First-principles data

| Crystal | Symmetry | Method | Mean Bader atomic volume of vanadium [Å^3] | Mean Bader atomic volume of fluorine [Å^3] |
|---|---|---|---|---|
| VF5 | Pnma | r²SCAN+rVV10 | 5.9 | 14.3 |